Calculated properties

| compound | symmetry | case | functional | remark | result | measured |
|---|---|---|---|---|---|---|
| SrPtSn2 | #63 | - | DFT-r2SCAN | - | maximum ρλ over the transport axes 28.9 ×10⁻¹⁶ Ω m² | - |
| Tl2BiNpO6 | #225 | - | DFT-r2SCAN | - | atomic volume 16.6 Å³/atom | - |
| MgInAlS4 | #82 | - | DFT-r2SCAN | - | sulfur electric field gradient (Vzz) -8.14 ×10²¹ V/m²; asymmetry parameter η of the S EFG tensor 0.95; magnitude of e²qQ/h at the S site 13.7 MHz; maximum sulfur nuclear quadrupole resonance (NQR) frequency 7.78 MHz | - |
| W2CoIr3 | #166 | - | SevenNet-0 (machine-learned potential) | not the ground state | softest optical mode frequency at q = 0 (negative if unstable) -70.81 1/cm | - |
| lanthanum copper oxysulfide (001) [P4/nmm]/zinc monoantimonide (100) [Pbca] junction | - | - | r2SCAN+rVV10 with HSE06 band edges | - | VBM of LaCuOS relative to ZnSb -0.227 eV; CBM of LaCuOS relative to ZnSb 1.97 eV | - |
| langasite-type strontium niobium gallium silicate | - | - | DFT-r2SCAN | - | shear modulus of elasticity 50.0 GPa; Young's modulus of elasticity 129 GPa; Poisson coefficient 0.29; crystallographic density Dx 4.63 g/cc; bulk modulus under hydrostatic loading 103 GPa; elastic anisotropy (universal index) 0.10 | density = 4.65 g/cm³ (langasite type, single crystal, 298 K) |
| zinc fluoride (100) [P42/mnm]/zirconium trisulfide (001) [P21/m] stack | - | - | r2SCAN+rVV10 | - | ideal work of separation (W_sep) 0.217 J/m²; shortest distance across the interface 3.07 angstrom; interface dipole 0.298 eV | - |
| CaAuSb | #194 | - | r2SCAN+SOC | The undoped crystal's own electrons and holes change the coefficient by 10 μV/K or more up to 10²⁰ per cm³ at 300 K, up to 10²⁰ at 600 K and up to 10²⁰ at 900 K, and the second set's often at heavier doping and lower temperature too. Those values, of which some even have their sign reversed, hang on the overlap, and on giving electrons and holes the same relaxation time. r2SCAN can close a real gap | intrinsic Saa(300 K) 29 μV K⁻¹; intrinsic Saa(600 K) 5 μV K⁻¹; intrinsic Saa(900 K) -11 μV K⁻¹; c-axis Seebeck coefficient αc (undoped, T = 300 K) 20 μV K⁻¹ | - |
| Ti3Pb | #221 | - | DFT-r2SCAN | - | calculated Eg 0.00 eV | - |
| La2Ni3PtSn4 | #115 | - | DFT-r2SCAN | - | wavelength of the dip in reflectivity 400 nm; dip reflectivity R_dip 37 % | - |
| BaNdCuO2(BO3) | #100 | - | DFT-r2SCAN | - | bulk-to-shear modulus ratio 1.87; longitudinal speed of sound 5.67 km/s; transverse acoustic velocity 3.17 km/s; average sound speed v_avg 3.53 km/s; Debye characteristic temperature 450 K; minimum lattice contribution to the thermal conductivity 1.2 W/mK | - |
| CaMgAl | #38 | - | DFT-r2SCAN | - | interstitial electron count per f.u. 0.07 | - |
| Na2BeB2O5 | C2/c | B on Be's site | r2SCAN with HSE06 band edges | - | (1+/0) thermodynamic transition level above the valence band edge 5.18 eV; (1+/0) thermodynamic transition level below the conduction band edge 1.58 eV | - |
| Ti3Rh2In3 | #189 | - | DFT-r2SCAN | - | per-atom electron population of the occupied In(5p) states 2.4; centroid of the occupied In 5p PDOS (EF = 0) -3.30 eV | - |
| film of copper (001) on tantalum monoboride (111) | - | - | r2SCAN+rVV10 | - | separation work 3.54 J/m²; adhesion work (no more than twice the surface energy of the metal) 3.54 J/m²; equilibrium wetting angle θeq 41 deg; interface spacing 1.79 angstrom | - |
| BaC6 | #194 | - | DFT-r2SCAN | - | bare intraband plasma frequency ħω_p 5.84 eV; minimum principal-axis bare plasma energy ħω_p,min 3.17 eV; lowest bulk plasmon energy 3.91 eV; width of the transparency window above the plasmon 0.00 eV; plasmonic FOM (−Re ε/Im ε) at 633 nm 2.9; total solar absorptance of an opaque surface 30 % | - |